DFT results

Within r2SCAN, harmonic, at constant volume, CaMgMo2N4 (space group P-3m1) is found to have a harmonic heat capacity at 298 K by r2SCAN of 138.4 J/(mol K).
tetragonal LaCo₂C₂ (space group I4/mmm, tetragonal) was studied in DFT (r2SCAN), where its energy above hull equals 111 meV/atom, its cohesive energy equals 5.86 eV/atom, its states at Fermi level equals 0.42 per eV per atom, its unenhanced Sommerfeld coefficient equals 4.95 mJ/(mol K²) and its density equals 7.71 g/cm³.
Within DFT (r2SCAN), CoIn3 (space group P42/mnm) is found to have a vibrational entropy (50 K) of 26.0 J/(mol K), a vibrational entropy (100 K) of 67.2 J/(mol K), a vibrational entropy (200 K) of 126.0 J/(mol K), a vibrational entropy (298 K) of 163.6 J/(mol K), a vibrational entropy (600 K) of 232.0 J/(mol K) and a vibrational entropy (1000 K) of 282.8 J/(mol K).
KZnAs (space group P63/mmc) was studied in r2SCAN+rVV10, where its isochoric heat capacity (50 K) equals 29.4 J/(mol K), its isochoric heat capacity (100 K) equals 54.0 J/(mol K), its isochoric heat capacity (200 K) equals 68.1 J/(mol K), its isochoric heat capacity (298 K) equals 71.7 J/(mol K), its isochoric heat capacity (600 K) equals 74.1 J/(mol K) and its isochoric heat capacity (1000 K) equals 74.4 J/(mol K).
monoclinic Li₄Ni₃Cr₃Te₂O₁₆ (space group Cm, monoclinic) was studied in r2SCAN+U, where its energy above hull equals 19 meV/atom, its states at Fermi level equals 0.15 per eV per atom, its unenhanced Sommerfeld coefficient equals 9.8 mJ/(mol K²), its density equals 5.12 g/cm³ and its formation energy with spin-orbit coupling equals -1.800 eV/atom.
Within DFT (r2SCAN), tetragonal FrInPb (space group P4/nmm, tetragonal) is found to have an energy above hull of 14 meV/atom, a states at Fermi level of 0.27 per eV per atom, an unenhanced Sommerfeld coefficient of 1.89 mJ/(mol K²), a density of 7.25 g/cm³ and a formation energy with spin-orbit coupling of -0.311 eV/atom.
Within DFT (r2SCAN), post-perovskite magnesium metagermanate (MgGeO3) (space group Cmcm, orthorhombic) is found to have a vibrational entropy (50 K) of 3.5 J/(mol K), a vibrational entropy (100 K) of 14.5 J/(mol K), a vibrational entropy (200 K) of 46.0 J/(mol K), a vibrational entropy (298 K) of 77.5 J/(mol K), a vibrational entropy (600 K) of 150.0 J/(mol K) and a vibrational entropy (1000 K) of 210.0 J/(mol K). Experiment gives MgGeO3 (phase not stated) a standard entropy of 70.5 J/(mol K) (298 K).
Within PBEsol+DMFT, monoclinic V₂GeO₆ (space group C2/m, monoclinic) is found to have an electronic heat capacity coefficient γ of 154.89 mJ/(mol K²).
Within DFT (r2SCAN), monoclinic PtCu₆Au₃ (space group P2₁/m, monoclinic) is found to have an energy above hull of 27 meV/atom, a cohesive energy of 4.00 eV/atom, a states at Fermi level of 0.29 per eV per atom, an unenhanced Sommerfeld coefficient of 6.9 mJ/(mol K²), a density of 14.09 g/cm³ and a formation energy with spin-orbit coupling of -0.075 eV/atom.
monoclinic TaV₃Ru₆ (space group P2₁/m, monoclinic) was studied in DFT (r2SCAN), where its energy above hull equals 43 meV/atom, its cohesive energy equals 6.27 eV/atom, its states at Fermi level equals 0.54 per eV per atom, its unenhanced Sommerfeld coefficient equals 12.8 mJ/(mol K²), its density equals 11.21 g/cm³ and its formation energy with spin-orbit coupling equals -0.293 eV/atom.
Within r2SCAN+rVV10, glassy (Ta₂O₅)₀.₅₅(TiO₂)₀.₄₅ (remark: a learned potential made the glass) is found to have a vibrational entropy at 300 K of 2.36 k_B per atom and a zero-point energy of 72.5 meV/atom.
triclinic FeCr₃(PO₄)₆ (space group P1, triclinic) was studied in r2SCAN+U, where its energy above hull equals 94 meV/atom, its states at Fermi level equals 0.21 per eV per atom, its unenhanced Sommerfeld coefficient equals 17.0 mJ/(mol K²) and its density equals 3.09 g/cm³.
ZrO2 (space group P42/nmc) was studied in DFT (r2SCAN), where its vibrational entropy (50 K) equals 3.0 J/(mol K), its vibrational entropy (100 K) equals 12.6 J/(mol K), its vibrational entropy (200 K) equals 35.4 J/(mol K), its vibrational entropy (298 K) equals 55.5 J/(mol K), its vibrational entropy (600 K) equals 100.2 J/(mol K) and its vibrational entropy (1000 K) equals 136.5 J/(mol K). When ZrO2 (baddeleyite, P21/c) is measured, the standard entropy is 50.4 J/(mol K).
Within DFT (r2SCAN), orthorhombic Sc₅MgPd₆ (space group Immm, orthorhombic) is found to have an energy above hull of 0.0 meV/atom, a cohesive energy of 4.75 eV/atom, a states at Fermi level of 0.54 per eV per atom, an unenhanced Sommerfeld coefficient of 15.1 mJ/(mol K²) and a density of 6.99 g/cm³.
rhombohedral BaMg₂V₂O₈ (space group R3̄, rhombohedral) was studied in DFT (r2SCAN), where its vibrational entropy (50 K) equals 17 J/(mol K), its vibrational entropy (100 K) equals 61 J/(mol K), its vibrational entropy (200 K) equals 161 J/(mol K), its vibrational entropy (298 K) equals 246 J/(mol K), its vibrational entropy (600 K) equals 434 J/(mol K) and its vibrational entropy (1000 K) equals 590 J/(mol K).
Within DFT (r2SCAN), orthorhombic LaAu₅Ga₃ (space group Cmcm, orthorhombic) is found to have an energy above hull of 50 meV/atom, a cohesive energy of 3.73 eV/atom, a states at Fermi level of 0.32 per eV per atom, an unenhanced Sommerfeld coefficient of 6.84 mJ/(mol K²), a density of 12.16 g/cm³ and a formation energy with spin-orbit coupling of -0.462 eV/atom.
Co2Ag3Cu (space group P3m1) was studied in PBEsol+DMFT, where its electronic heat capacity coefficient γ equals 124.14 mJ/(mol K²).
tetragonal CaPd₂SiP (space group I4mm, tetragonal) was studied in PBEsol+DMFT, where its electronic heat capacity coefficient γ equals 4.495 mJ/(mol K²).
CsAgPSe3 (space group P21/c) was studied in r2SCAN+rVV10, where its vibrational entropy (50 K) equals 57.0 J/(mol K), its vibrational entropy (100 K) equals 119.4 J/(mol K), its vibrational entropy (200 K) equals 201.6 J/(mol K), its vibrational entropy (298 K) equals 255.6 J/(mol K), its vibrational entropy (600 K) equals 356.4 J/(mol K) and its vibrational entropy (1000 K) equals 432.0 J/(mol K).
Within PBEsol+DMFT, the (0001) face of hexagonal CrIr₃ (space group P6₃/mmc, hexagonal) (thickness t = 8.5 Å) is found to have an electronic heat capacity coefficient γ of 17.340 mJ/(mol K²).
orthorhombic Cu₂PtSn (space group Pmmn, orthorhombic) was studied in DFT (r2SCAN), where its energy above hull equals 117 meV/atom, its cohesive energy equals 4.37 eV/atom, its states at Fermi level equals 0.36 per eV per atom, its unenhanced Sommerfeld coefficient equals 3.44 mJ/(mol K²), its density equals 12.34 g/cm³ and its formation energy with spin-orbit coupling equals -0.167 eV/atom.
Within DFT (r2SCAN), cubic Zr₆Pd₇Al₁₆ (space group Fm3̄m, cubic) is found to have an energy above hull of 0.0 meV/atom, a cohesive energy of 4.95 eV/atom, a states at Fermi level of 0.26 per eV per atom, an unenhanced Sommerfeld coefficient of 17.7 mJ/(mol K²) and a density of 6.05 g/cm³.
Within PBEsol+DMFT, orthorhombic Mo₂Pd₃Au₃ (space group Pmmm, orthorhombic) ((1,1) superlattice) is found to have an electronic heat capacity coefficient γ of 30.064 mJ/(mol K²).
Cu4Au5Ge (space group P4/mmm) was studied in DFT (r2SCAN), where its energy above hull equals 63 meV/atom, its cohesive energy equals 3.64 eV/atom, its states at Fermi level equals 0.29 per eV per atom, its unenhanced Sommerfeld coefficient equals 6.9 mJ/(mol K²), its density equals 14.25 g/cm³ and its formation energy with spin-orbit coupling equals 0.009 eV/atom.
tetragonal Ni₈CuRhAl₁₀ (space group I4/mmm, tetragonal) ((001) plane strained biaxially by +4.5%) was studied in PBEsol+DMFT, where its electronic heat capacity coefficient γ equals 21.62 mJ/(mol K²).
Within PBEsol+DMFT, trigonal V₃Fe₂Pt (space group P3m1, trigonal) is found to have an electronic heat capacity coefficient γ of 47.808 mJ/(mol K²).
Within DFT (r2SCAN), monoclinic La₈FeIn₂ (space group C2/m, monoclinic) is found to have an energy above hull of 62 meV/atom, a cohesive energy of 3.94 eV/atom, a states at Fermi level of 0.88 per eV per atom, an unenhanced Sommerfeld coefficient of 22.9 mJ/(mol K²) and a density of 6.68 g/cm³.
Within DFT (r2SCAN), tetragonal Ga₃BN₂P₂ (space group P4̄m2, tetragonal) is found to have a mean linear thermal expansion coefficient at 300 K of 4.286 10⁻⁶/K, a mean Grüneisen parameter at 300 K of 0.848, a heat capacity at constant pressure at 300 K of 147.92 J/(mol K) and an entropy at 298.15 K of 137.04 J/(mol K).
glassy As₁₁Te₈₉ was studied in r2SCAN+rVV10 (remark: a learned potential made the glass), where its vibrational entropy at 300 K equals 6.16 k_B per atom and its zero-point energy equals 16.8 meV/atom.
Within PBEsol+DMFT, a (100) film of YMnPdSi2 (about 8 Å thick, with Re for the outermost Mn) is found to have an electronic heat capacity coefficient γ of 20.855 mJ/(mol K²).
Within r2SCAN+rVV10, tetragonal ordered In₀.₅Al₀.₅Sb (space group P4̄m2, tetragonal) is found to have a vibrational entropy (50 K) of 12.8 J/(mol K), a vibrational entropy (100 K) of 30.8 J/(mol K), a vibrational entropy (200 K) of 57.6 J/(mol K), a vibrational entropy (298 K) of 75.8 J/(mol K), a vibrational entropy (600 K) of 109.6 J/(mol K) and a vibrational entropy (1000 K) of 134.8 J/(mol K).
Within DFT (PBEsol), tetragonal In₂GaAlAs₄ (space group P4̄m2, tetragonal) is found to have a lowest optical phonon at the zone centre (negative if imaginary) of 50.26 cm⁻¹, a mean linear thermal expansion coefficient at 300 K of 5.273 10⁻⁶/K, a mean Grüneisen parameter at 300 K of 0.650, a heat capacity at constant pressure at 300 K of 186.80 J/(mol K) and an entropy at 298.15 K of 278.32 J/(mol K).